DFT results

r2SCAN+D3(BJ) gives magnesium iodide (R-3m) a lowest optical phonon at the zone centre (negative if imaginary) of 65.33 cm⁻¹, a mean lattice thermal conductivity at 300 K of 2.759 W/(m K), a lattice thermal conductivity across the c axis at 300 K of 3.851 W/(m K) and a mean lattice thermal conductivity at 300 K with a single isotope of each element of 2.761 W/(m K). PET-OMat-S+D3(BJ) (machine-learned potential) gives C2H6Zn (P2_1/c) (P = 2 GPa) a lowest optical phonon at the zone centre (negative if imaginary) of 71.07 cm⁻¹. r2SCAN gives Rb2GeSeTe (P2_1/m) (keeping the K2GeSeTe lattice) a lowest optical phonon at the zone centre (negative if imaginary) of 17.60 cm⁻¹, a mean electronic relative permittivity of 5.987 and a long-wavelength refractive index (mean over directions) of 2.447. PET-OMat-S (machine-learned potential) gives Cr2Pd3Ir3 (Fmmm) a lowest optical phonon at the zone centre (negative if imaginary) of 50.13 cm⁻¹. HSE06 predicts that TaIr5 (Cmmm) (+0.75% biaxial strain in the (001) plane) has a lowest optical phonon at the zone centre (negative if imaginary) of 116.1 cm⁻¹. r2SCAN gives MgCd5Te6 (C222) (under +1.5% shear between [010] and [001]) a lowest optical phonon at the zone centre (negative if imaginary) of 35.51 cm⁻¹. PBEsol predicts that Na2Ga2SeTe3 (C2) has a lowest optical phonon at the zone centre (negative if imaginary) of 30.93 cm⁻¹, a mean electronic relative permittivity of 6.707 and a long-wavelength refractive index (mean over directions) of 2.590. r2SCAN+D3(BJ) predicts that Hf2SnS3Se3 (P3m1) (biaxially strained by +3% in the (0001) plane) has a lowest optical phonon at the zone centre (negative if imaginary) of 17.91 cm⁻¹. r2SCAN gives InAlSn2 (P4/mmm) a lowest optical phonon at the zone centre (negative if imaginary) of 26.31 cm⁻¹. r2SCAN gives ScGaAlN3 (Imm2) (+1.5% uniaxial strain parallel to [010]) a lowest optical phonon at the zone centre (negative if imaginary) of -55.98 cm⁻¹. EAM (force field) predicts that TiCu5 (Cmmm) (remark: doubtful: it relaxed to a cell whose proportions differ from the given one's by over 8%) has a lowest optical phonon at the zone centre (negative if imaginary) of 90.81 cm⁻¹. PET-OMat-S (machine-learned potential) gives MgCdHg4Te6 (P3m1) (+0.5% biaxial strain in the (0001) plane) a lowest optical phonon at the zone centre (negative if imaginary) of 16.04 cm⁻¹. r2SCAN+D3(BJ) gives SbNS2F6 (C2/m) a lowest optical phonon at the zone centre (negative if imaginary) of 56.49 cm⁻¹. PET-OMAD-S (machine-learned potential) predicts that Cu3Au-type PdCu3 (P = 3 GPa) has a lowest optical phonon at the zone centre (negative if imaginary) of 151.0 cm⁻¹. optB88-vdW gives AuIn3Sb2Te2 (P-4m2) a lowest optical phonon at the zone centre (negative if imaginary) of 17.32 cm⁻¹. PBEsol predicts that AgBiF4 (I4_1/amd) has a lowest optical phonon at the zone centre (negative if imaginary) of 53.66 cm⁻¹, a mean electronic relative permittivity of 3.502, a long-wavelength refractive index (mean over directions) of 1.871 and a birefringence (extraordinary less ordinary index) of 0.028. PBEsol gives MgHfF6 (Fm-3m) a lowest optical phonon at the zone centre (negative if imaginary) of 30.01 cm⁻¹, a mean electronic relative permittivity of 1.984, a long-wavelength refractive index (mean over directions) of 1.409 and a birefringence (extraordinary less ordinary index) of 0.000. HSE06 predicts that Ir2Ni (P-3m1) (+2% uniaxial strain parallel to [11-20]) has a lowest optical phonon at the zone centre (negative if imaginary) of 92.20 cm⁻¹. PBEsol gives LaCuAuGe2 (I-4m2) a lowest optical phonon at the zone centre (negative if imaginary) of 26.09 cm⁻¹, a resistivity from phonons at 300 K (in the basal plane) of 23.77 μΩ cm, a resistivity from phonons at 300 K (along c) of 21.84 μΩ cm, an electron-phonon coupling constant λ of 0.423 and an electrons' mean free path at 300 K of 8.591 nm. r2SCAN gives Ti3Mn (Immm) a lowest optical phonon at the zone centre (negative if imaginary) of 86.72 cm⁻¹. PBEsol predicts that LuZnAl (Imma) has a lowest optical phonon at the zone centre (negative if imaginary) of 101.9 cm⁻¹, an electron-phonon coupling constant λ of 0.389 and an electrons' mean free path at 300 K of 6.257 nm. PBEsol gives BaEu4Y (P4/mmm) a lowest optical phonon at the zone centre (negative if imaginary) of 33.76 cm⁻¹. PET-MAD-S 1.6+D3(BJ) (machine-learned potential) predicts that Sr2SF2 (P-3m1) has a lowest optical phonon at the zone centre (negative if imaginary) of 104.7 cm⁻¹, a mean lattice thermal conductivity at 300 K of 7.050 W/(m K), a lattice thermal conductivity across the c axis at 300 K of 7.037 W/(m K), a lattice thermal conductivity along the c axis at 300 K of 7.074 W/(m K) and a mean lattice thermal conductivity at 300 K with a single isotope of each element of 7.075 W/(m K). PBEsol gives In2Ga3AlN6 (P3m1) a lowest optical phonon at the zone centre (negative if imaginary) of 57.08 cm⁻¹.